Calculated properties

Task: estimate the r²SCAN result for Ba₃SrSn₂ intermetallic (#72).
Answer: average Bader volume per Ba atom 35.9 Å^3, average Bader volume per Sr atom 23.9 Å^3 and average Bader volume per Sn atom 67.4 Å^3

Q: What does r²SCAN give for Zr₄ON (#15)?
A: The average Bader volume per Zr atom is 18.4 Å^3, the average Bader volume per O atom is 10.8 Å^3 and the average Bader volume per N atom is 12.4 Å^3.

Task: estimate the r²SCAN+rVV10 result for Rb2CeBr4Cl2 (C2/m).
Answer: average Bader volume per Rb atom 29.4 Å^3, average Bader volume per Ce atom 18.1 Å^3, average Bader volume per Br atom 39.1 Å^3 and average Bader volume per Cl atom 33.0 Å^3

Task: estimate the r²SCAN result for Ti₂MoFe intermetallic (#123).
Answer: average Bader volume per Ti atom 10.4 Å^3, average Bader volume per Mo atom 20.6 Å^3 and average Bader volume per Fe atom 17.4 Å^3

Q: What does r²SCAN+rVV10 give for the barium lead plutonium sulfide Ba₂PbPuS₅ (#36)?
A: The average Bader volume per Ba atom is 26.9 Å^3, the average Bader volume per Pb atom is 25.4 Å^3, the average Bader volume per Pu atom is 19.9 Å^3 and the average Bader volume per S atom is 30.3 Å^3.

Q: What does r²SCAN+rVV10 give for C₁₂H₁₈N₈O₆ (#2)?
A: The average Bader volume per C atom is 8.3 Å^3, the average Bader volume per H atom is 4.9 Å^3, the average Bader volume per O atom is 16.0 Å^3 and the average Bader volume per N atom is 11.8 Å^3.

Task: estimate the r²SCAN+rVV10 result for NaGeI₃ (#11).
Answer: average Bader volume per Na atom 9.9 Å^3, average Bader volume per Ge atom 19.6 Å^3 and average Bader volume per I atom 48.4 Å^3

Q: What does r²SCAN give for Mg4Ag2Al (R-3m)?
A: The average Bader volume per Mg atom is 7.7 Å^3, the average Bader volume per Ag atom is 40.4 Å^3 and the average Bader volume per Al atom is 27.4 Å^3.

Q: What does r²SCAN give for Ce₃SiN₅ (#140)?
A: The average Bader volume per Ce atom is 16.2 Å^3, the average Bader volume per Si atom is 3.3 Å^3 and the average Bader volume per N atom is 13.6 Å^3.

Task: estimate the r²SCAN+U result for Sr₂Cu₂FeAlO₇ (#46).
Answer: average Bader volume per Sr atom 16.3 Å^3, average Bader volume per Cu atom 9.6 Å^3, average Bader volume per Fe atom 10.5 Å^3, average Bader volume per Al atom 3.6 Å^3 and average Bader volume per O atom 13.6 Å^3

Task: estimate the r²SCAN+rVV10 result for the lanthanum yttrium antimonide La₄YSb₅ (#87).
Answer: average Bader volume per La atom 24.2 Å^3, average Bader volume per Y atom 17.9 Å^3 and average Bader volume per Sb atom 44.6 Å^3

Q: What does r²SCAN+rVV10 give for C₂₀H₃₆N₆NiS₂ (#2)?
A: The average Bader volume per N atom is 13.7 Å^3, the average Bader volume per H atom is 5.8 Å^3, the average Bader volume per Ni atom is 14.1 Å^3, the average Bader volume per C atom is 8.5 Å^3 and the average Bader volume per S atom is 33.1 Å^3.

Q: What does r²SCAN give for Li₁₅(NH)₇(NH₂) (#7)?
A: The average Bader volume per Li atom is 3.2 Å^3, the average Bader volume per N atom is 20.9 Å^3 and the average Bader volume per H atom is 4.3 Å^3.

Task: estimate the r²SCAN+rVV10 result for the barium rhodium sulfide BaRhS₂ (#63).
Answer: average Bader volume per Ba atom 26.0 Å^3, average Bader volume per Rh atom 20.1 Å^3 and average Bader volume per S atom 25.8 Å^3

Q: What does r²SCAN+U give for the plutonium vanadium fluoride PuVF₆ (#12)?
A: The average Bader volume per Pu atom is 19.6 Å^3, the average Bader volume per V atom is 7.8 Å^3 and the average Bader volume per F atom is 16.8 Å^3.

Q: What does r²SCAN give for Gd₅O₄(TeO₃)₂Cl₃ (#12)?
A: The average Bader volume per Gd atom is 14.9 Å^3, the average Bader volume per Te atom is 18.8 Å^3, the average Bader volume per Cl atom is 30.7 Å^3 and the average Bader volume per O atom is 14.3 Å^3.

Task: estimate the r²SCAN+rVV10 result for ReSbOF₉ (#14).
Answer: average Bader volume per Re atom 9.8 Å^3, average Bader volume per Sb atom 8.4 Å^3, average Bader volume per O atom 14.4 Å^3 and average Bader volume per F atom 14.0 Å^3

Task: estimate the r²SCAN+U result for CsMgPuF6 (Imma).
Answer: average Bader volume per Cs atom 35.1 Å^3, average Bader volume per Mg atom 4.5 Å^3, average Bader volume per Pu atom 18.5 Å^3 and average Bader volume per F atom 15.5 Å^3

Q: What does r²SCAN give for MgZr₄Rh intermetallic (#123)?
A: The average Bader volume per Mg atom is 11.4 Å^3, the average Bader volume per Zr atom is 23.2 Å^3 and the average Bader volume per Rh atom is 23.4 Å^3.

Q: What does r²SCAN+U give for PbMn(SO₄)₂ (#96)?
A: The average Bader volume per Pb atom is 20.8 Å^3, the average Bader volume per Mn atom is 10.5 Å^3, the average Bader volume per S atom is 3.5 Å^3 and the average Bader volume per O atom is 15.0 Å^3.

Task: estimate the r²SCAN result for the barium aluminum germanide Ba₃Al₂Ge₄ (#12).
Answer: average Bader volume per Ba atom 29.3 Å^3, average Bader volume per Al atom 12.4 Å^3 and average Bader volume per Ge atom 37.8 Å^3

Task: estimate the r²SCAN result for Fe2CrAl (Fm-3m).
Answer: average Bader volume per Fe atom 15.0 Å^3, average Bader volume per Cr atom 11.3 Å^3 and average Bader volume per Al atom 7.0 Å^3

Q: What does r²SCAN give for Sr₂Ga₇Al intermetallic (#115)?
A: The average Bader volume per Sr atom is 19.3 Å^3, the average Bader volume per Ga atom is 22.3 Å^3 and the average Bader volume per Al atom is 14.8 Å^3.

Q: What does r²SCAN give for the palladium bismuth sulfide Pd₃Bi₂S₂ (#12)?
A: The average Bader volume per Pd atom is 17.8 Å^3, the average Bader volume per Bi atom is 25.4 Å^3 and the average Bader volume per S atom is 22.5 Å^3.

Q: What does r²SCAN+rVV10 give for C4H12O3P2 (C2/c)?
A: The average Bader volume per C atom is 13.0 Å^3, the average Bader volume per H atom is 6.2 Å^3, the average Bader volume per P atom is 4.2 Å^3 and the average Bader volume per O atom is 17.8 Å^3.

Q: What does r²SCAN+rVV10 give for Ni2FeSe6 (C2/m)?
A: The average Bader volume per Ni atom is 10.4 Å^3, the average Bader volume per Fe atom is 10.3 Å^3 and the average Bader volume per Se atom is 22.6 Å^3.

Q: What does r²SCAN give for Fe₂Pt₈Ga intermetallic (#12)?
A: The average Bader volume per Fe atom is 9.5 Å^3, the average Bader volume per Pt atom is 16.6 Å^3 and the average Bader volume per Ga atom is 10.6 Å^3.

Q: What does r²SCAN give for LiLuCu2As2 (P-3m1)?
A: The average Bader volume per Li atom is 3.3 Å^3, the average Bader volume per Lu atom is 14.6 Å^3, the average Bader volume per Cu atom is 14.5 Å^3 and the average Bader volume per As atom is 24.3 Å^3.

Q: What does r²SCAN give for La₂Pd₉Al intermetallic (#65)?
A: The average Bader volume per La atom is 20.9 Å^3, the average Bader volume per Pd atom is 18.9 Å^3 and the average Bader volume per Al atom is 8.4 Å^3.